Calculated properties

## −1%-strained NC–Si–NH–Si(NH)–F dimer structure
VASP (PBE, initial state) results
N 1s shift: -0.36 eV
Si 2p shift of the left atom: 0.62 eV